## In4PAs2Sb [Pmm2]
DFT-LDA results
unit cell volume: 226.7 Å³
number of formula units Z: 1

## MgCuO2 [P-6m2]
PET-OMat-S (machine-learned potential) results
unit cell volume (4 atoms): 44.71 Å³

## rock-salt ZrN [Fm-3m]
r²SCAN results
unit cell volume (Z = 4): 96.54 Å³

## Ge5SSe2Te2 [R3m]
DFT-LDA results
unit cell volume (hexagonal axes): 688.2 Å³
number of formula units Z: 3

## intermetallic ZrHfPd<sub>2</sub> [Cmmm, orthorhombic]
GGA-PBEsol results
unit cell volume: 143.6 Å³
number of atoms in the cell: 8

## SnGe<sub>3</sub>C<sub>4</sub> [Pm, monoclinic]
GGA-PBE results
unit cell volume: 109.8 Å³
number of formula units Z: 1

## rubidium silver arsenide Rb<sub>2</sub>AgAs [Cmcm, orthorhombic]
r²SCAN+rVV10 results
unit cell volume (Z = 4): 512.8 Å³

## ZrSiO4 [P21212]
r²SCAN results
unit cell volume: 120.7 Å³
number of formula units Z: 2

## intermetallic Au<sub>5</sub>CuSn<sub>2</sub> [Pmm2, orthorhombic]
GGA-PBE results
remark: doubtful: it relaxed to a cell whose proportions differ from the given one's by over 8%
unit cell volume: 149.9 Å³
number of atoms in the cell: 8

## hafnium tungsten selenide HfW<sub>4</sub>Se<sub>10</sub> [P-3m1, trigonal]
r²SCAN+rVV10 results
unit cell volume (Z = 1): 321.7 Å³

## bismuth aluminum oxide BiAlO<sub>3</sub> [R3m, rhombohedral]
GGA-PBE results
unit cell volume (hexagonal axes): 173.1 Å³
number of formula units Z: 3
volume per atom: 11.54 Å³

## niobium titanium silicide NbTi<sub>3</sub>Si<sub>4</sub> [Pmmm, orthorhombic]
DFT-LDA results
unit cell volume (8 atoms): 113.2 Å³
volume per atom: 14.16 Å³

## indium tin oxide In<sub>2</sub>SnO<sub>5</sub> [Pbcn, orthorhombic]
r²SCAN+rVV10 results
unit cell volume (Z = 4): 407.7 Å³

## intermetallic KPb<sub>2</sub> [P6<sub>3</sub>/mmc, hexagonal]
GGA-PBE results
unit cell volume: 440.2 Å³
number of atoms in the cell: 12

## Mg<sub>6</sub>Zn<sub>3</sub>HgS<sub>2</sub>Te<sub>8</sub> [Cm, monoclinic]
PET-MAD-S 1.6+D3(BJ) (machine-learned potential) results
unit cell volume: 1184 Å³
number of formula units Z: 2

## Ag3Zn8 [C2/m]
HISS results
unit cell volume: 335.3 Å³
number of atoms in the cell: 22
volume per atom: 15.24 Å³

## chalcopyrite GaAlAs2 [I-42d]
PET-MAD-S 1.6 (machine-learned potential) results
unit cell volume (16 atoms): 366.2 Å³

## PS<sub>2</sub> [C2/m, monoclinic]
MACE-MPA-0+D3(BJ) (machine-learned potential) results
unit cell volume: 249.1 Å³
number of atoms in the cell: 12

## barium lanthanum palladium selenide BaLaPdSe<sub>3</sub> [Cmcm, orthorhombic]
r²SCAN+rVV10 results
unit cell volume: 662.9 Å³
number of formula units Z: 4

## palladium manganese oxide PdMn<sub>3</sub>O<sub>7</sub> [P2<sub>1</sub>/m, monoclinic]
PBE+U results
unit cell volume (22 atoms): 244.2 Å³

## Ca2PbMnO6 [I4/m]
GGA-PBEsol results
unit cell volume: 239.5 Å³
number of formula units Z: 2
volume per atom: 11.97 Å³

## rubidium lithium sulfide RbLiS [P4/nmm, tetragonal]
GGA-PBEsol results
unit cell volume: 137.2 Å³
number of atoms in the cell: 6
volume per atom: 22.86 Å³

## TiHfSi2 [Pmmm]
GGA-PBEsol results
unit cell volume: 62.28 Å³
number of formula units Z: 1

## 1T-PtSe2 [P-3m1]
vdW-DF-cx results
unit cell volume: 62.45 Å³
number of atoms in the cell: 3